{"formula": "amorphous Al61Hf39 oxide", "xc": "r2SCAN", "remark": "a learned potential made the glass", "static relative permittivity εr": 12.731}
{"formula": "amorphous 29.9La₂O₃–48.1HfO₂–22.1ZrO₂ (mol%)", "xc": "r2SCAN", "remark": "a learned potential made the glass", "static relative permittivity εr": 22.512}
{"formula": "amorphous B₀.₆₆Zr₀.₁₆Al₀.₁₃Si₀.₀₅O₀.₈₃₆N₀.₅₁₃", "xc": "r2SCAN", "remark": "a learned potential made the glass", "static relative permittivity εr": 7.645}
{"formula": "amorphous Al₀.₅₂Hf₀.₄₈O₁.₄₆₈N₀.₁₈₁", "xc": "r2SCAN", "remark": "a learned potential made the glass", "static relative permittivity εr": 13.958}
{"formula": "amorphous La55Y17Ba14Si14 oxynitride with 44% N", "xc": "r2SCAN", "remark": "a learned potential made the glass", "static relative permittivity εr": 23.258}
{"formula": "amorphous Si21Ge8Te52Se19", "xc": "r2SCAN", "remark": "a learned potential made the glass", "static relative permittivity εr": 13.731}
{"formula": "amorphous 94Ta₂O₅–6Ga₂O₃ (mol%)", "xc": "r2SCAN", "remark": "a learned potential made the glass", "static relative permittivity εr": 18.113}
{"formula": "amorphous As₄₆Sb₁₈Se₃₆", "xc": "r2SCAN", "remark": "a learned potential made the glass", "static relative permittivity εr": 19.614}
{"formula": "amorphous Si₀.₆₈Sr₀.₂₄B₀.₀₈O₀.₅₄₅N₀.₇₈₄", "xc": "r2SCAN", "remark": "a learned potential made the glass", "static relative permittivity εr": 8.850}
{"formula": "amorphous Si₀.₇₁Al₀.₁₆B₀.₁₃O₁.₀₆₇N₀.₅₂₅", "xc": "r2SCAN", "remark": "a learned potential made the glass", "static relative permittivity εr": 5.915}
{"formula": "amorphous B59Si41 oxide", "xc": "r2SCAN", "remark": "a learned potential made the glass", "static relative permittivity εr": 3.61}
{"formula": "amorphous 54ZrO₂–24.8La₂O₃–21.2Al₂O₃ (mol%)", "xc": "r2SCAN", "remark": "a learned potential made the glass", "static relative permittivity εr": 20.603}
{"formula": "amorphous Ti75Ta25 oxide", "xc": "r2SCAN", "remark": "a learned potential made the glass", "static relative permittivity εr": 25.810}
{"formula": "amorphous 69.7GeO₂–15.4TiO₂–12.3ZrO₂–2.6Ta₂O₅ (mol%)", "xc": "r2SCAN", "remark": "a learned potential made the glass", "static relative permittivity εr": 8.328}
{"formula": "amorphous 49.6In₂O₃–45SnO₂–5.4Ga₂O₃ (mol%)", "xc": "r2SCAN", "remark": "a learned potential made the glass", "static relative permittivity εr": 15.654}
{"formula": "amorphous Al36Si30Hf27Ti7 oxide", "xc": "r2SCAN", "remark": "a learned potential made the glass", "static relative permittivity εr": 8.710}
{"formula": "amorphous 73SiO₂–27MgO (mol%)", "xc": "r2SCAN", "remark": "a learned potential made the glass", "static relative permittivity εr": 5.194}
{"formula": "amorphous Zn53Sn34W13 oxide", "xc": "r2SCAN", "remark": "a learned potential made the glass", "static relative permittivity εr": 13.844}
{"formula": "amorphous 53.8In₂O₃–46.2SiO₂ (mol%)", "xc": "r2SCAN", "remark": "a learned potential made the glass", "static relative permittivity εr": 11.597}
{"formula": "amorphous 33.3Nb₂O₅–66.7TiO₂ (mol%)", "xc": "r2SCAN", "remark": "a learned potential made the glass", "static relative permittivity εr": 27.968}